r²SCAN+U gives Ca₂Ni₅O₁₂ in P1̄ a unit-cell volume of 213.8 Å³ and a number of atoms in the cell of 19.

DFT-PBE predicts that YNi₂Ge₂ in I4/mmm has a unit-cell volume of 162.9 Å³ and a number of atoms in the cell of 10.

r²SCAN+rVV10 gives KBeAlAs₂ in I4̄m2 a unit-cell volume (10 atoms) of 216.0 Å³.

DFT (r2SCAN) predicts that AgIn₃As₂S₂ in P4̄m2 has a unit-cell volume of 212.3 Å³, a number of atoms in the cell of 8 and a volume per atom of 26.54 Å³.

HISS+SOC predicts that Ba₂Zn₃Si in P6̄m2 has a unit-cell volume of 169.9 Å³ and a number of formula units Z of 1.

DFT (LDA) gives Zr₃Cu₄Ga₂ in P6̄2m a unit-cell volume (Z = 1) of 137.2 Å³.

SevenNet-l3i5 (machine-learned potential) predicts that Pb₂Ge₂SSeTe₂ in Pmm2 has a unit-cell volume of 234.3 Å³ and a number of formula units Z of 1.

MACE-MPA-0 (machine-learned potential) predicts that rhombohedral LaFeO₃ in R3̄c has a unit-cell volume (hexagonal axes, Z = 6) of 376.5 Å³.

MACE-MPA-0 (machine-learned potential) predicts that AgSO4 in I-4 (remark: doubtful: it relaxed to a cell whose proportions differ from the given one's by over 8%) has a unit-cell volume of 189.1 Å³ and a number of atoms in the cell of 12.

DFT (r2SCAN) predicts that K₂TiO₃ in Cmcm has a unit-cell volume (Z = 4) of 379.7 Å³.

DFT-PBE predicts that Pb2GaNbO6 in P4/mmm has a unit-cell volume (Z = 1) of 130.0 Å³.

SevenNet-l3i5+D3(BJ) (machine-learned potential) gives K₂PdO₂ in Immm a unit-cell volume of 163.2 Å³, a number of formula units Z of 2 and a volume per atom of 16.32 Å³.

DFT-PBE predicts that Ni₅CuSe₆ in R3̄ has a unit-cell volume (hexagonal axes) of 568.4 Å³ and a number of atoms in the cell of 36.

DFT (r2SCAN) gives K2PbGeO4 in Pmn21 a unit-cell volume (Z = 2) of 296.6 Å³.

r²SCAN+rVV10 predicts that FeSi₂P₄ in Pnnm has a unit-cell volume of 219.9 Å³ and a number of atoms in the cell of 14.

hybrid DFT (HSE06) predicts that ScAlSe₂Te in Imm2 has a unit-cell volume (Z = 2) of 255.8 Å³.

MACE-MPA-0+D3(BJ) (machine-learned potential) predicts that MgHfN₂ in I4̄2d has a unit-cell volume (16 atoms) of 220.8 Å³.

r²SCAN+rVV10 gives Zn₂TeS in I4̄2d a unit-cell volume of 373.9 Å³, a number of formula units Z of 4 and a volume per atom of 23.37 Å³.

r²SCAN+rVV10 predicts that BaTl₄SnPo₄ in R3̄m has a unit-cell volume (hexagonal axes, Z = 3) of 1153 Å³ and a volume per atom of 38.42 Å³.

hybrid DFT (HSE06) gives Al₂Se₃ in I4₁md a unit-cell volume (20 atoms) of 557.6 Å³ and a volume per atom of 27.88 Å³.

rVV10 gives TiSnTaSe₆ in P3m1 a unit-cell volume (9 atoms) of 217.7 Å³.

BLYP predicts that fcc Ca in Fm-3m has a unit-cell volume of 169.9 Å³, a number of atoms in the cell of 4 and a volume per atom of 42.48 Å³.

DFT (r2SCAN) gives NiCd in Fd3̄m a unit-cell volume of 1462 Å³ and a number of formula units Z of 48.

hybrid DFT (HSE06) gives NbSi₃CGe₃ in R3m a unit-cell volume (hexagonal axes) of 451.4 Å³ and a number of atoms in the cell of 24.

DFT (r2SCAN) gives ferroelectric LiNbO3 in R3c a unit-cell volume (hexagonal axes, 30 atoms) of 316.5 Å³.

r²SCAN+rVV10 gives Sc₁₁Co₄In₉ in Cmmm a unit-cell volume (Z = 2) of 949.0 Å³.

DFT (LDA) gives CsZnTlF₄ in Fmm2 a unit-cell volume of 457.3 Å³ and a number of atoms in the cell of 28.

r²SCAN+rVV10 predicts that zinc-blende CdSe in F-43m has a unit-cell volume of 227.2 Å³, a number of atoms in the cell of 8 and a volume per atom of 28.40 Å³.

MACE-MPA-0 (machine-learned potential) predicts that HfGe₂SiO₈ in Pm has a unit-cell volume (12 atoms) of 119.4 Å³ and a volume per atom of 9.950 Å³.

DFT-PBEsol gives AgGaTe2 in P3m1 a unit-cell volume of 105.5 Å³ and a number of atoms in the cell of 4.

revTPSS gives Ti₂GaN in Cmcm a unit-cell volume of 200.6 Å³ and a number of atoms in the cell of 16.

DFT-PBEsol predicts that WCuAl₄ in Cmme has a unit-cell volume (Z = 4) of 388.0 Å³.